Calculated properties

1. Nb6PtAg (No. 200): optB88-vdW volume of the unit cell (Z = 1) 142.7 Å³
2. KSrFe2O3F3 (No. 51): r2SCAN+U cell volume (Z = 2) 252.6 Å³, volume per atom 12.63 Å³
3. ordered Al0.75Ga0.25N (No. 221): PET-OMat-S (machine-learned potential) unit cell volume 70.06 Å³, number of atoms in the cell 8
4. ZnSiN2 (No. 122): PBE conventional cell volume 168.0 Å³, number of atoms in the cell 16, volume per atom 10.50 Å³
5. hcp Ag (No. 194): PW91 volume of the conventional unit cell (2 atoms) 36.21 Å³, volume per atom 18.11 Å³
6. Ba2PdWO6 (No. 87): r2SCAN unit cell volume (20 atoms) 287.0 Å³
7. Sn2CGe (P63mc): LDA unit cell volume 166.4 Å³, number of atoms in the cell 8
8. Al6TeO12 (No. 148): r2SCAN volume of the unit cell (hexagonal axes) 506.7 Å³, number of atoms in the cell 57
9. AgCoCl3 (No. 155): r2SCAN+rVV10 unit cell volume (hexagonal axes, 30 atoms) 619.5 Å³
10. Ba2PtPdGe4 (Amm2): PBEsol cell volume (Z = 2) 363.0 Å³, volume per atom 22.69 Å³
11. Au2Cu3 (No. 43): EAM (force field) volume of the unit cell (40 atoms) 562.0 Å³
12. SmHo2Ni2 (No. 12): r2SCAN cell volume V 447.6 Å³, number of formula units Z 4
13. Ni10Cu3Al7 (No. 166): PBE conventional cell volume (hexagonal axes) 711.0 Å³, number of formula units Z 3, volume per atom 11.85 Å³
14. Pb4Fe6O13 (No. 42): PBE+U unit cell volume 1718 Å³, number of formula units Z 4, volume per atom 18.67 Å³
15. CsSn6 (No. 202): r2SCAN conventional cell volume (56 atoms) 2766 Å³
16. Ta4WC5 (No. 71): PBEsol volume of the unit cell (20 atoms) 216.2 Å³
17. La3Ni3Sn (No. 63): r2SCAN cell volume V 630.6 Å³, number of atoms in the cell 28
18. InBF4 (Pnma): r2SCAN+rVV10 unit-cell volume 354.0 Å³, number of atoms in the cell 24
19. NdPt3 (No. 221): PBEsol volume of the unit cell (Z = 1) 70.80 Å³, volume per atom 17.70 Å³
20. Rb2TlI3 (No. 71): HSE06 unit-cell volume 591.3 Å³, number of formula units Z 2, volume per atom 49.27 Å³
21. rock-salt ZnO: r2SCAN+rVV10 volume of the conventional unit cell (Z = 4) 77.57 Å³
22. Nb3CN (No. 70): r2SCAN volume of the conventional unit cell (80 atoms) 1022 Å³, volume per atom 12.78 Å³
23. alpha-TiAu: r2SCAN unit-cell volume 67.32 Å³, number of formula units Z 2, volume per atom 16.83 Å³
24. CaV2O5 (C2/c): r2SCAN unit-cell volume 389.8 Å³, number of atoms in the cell 32, volume per atom 12.18 Å³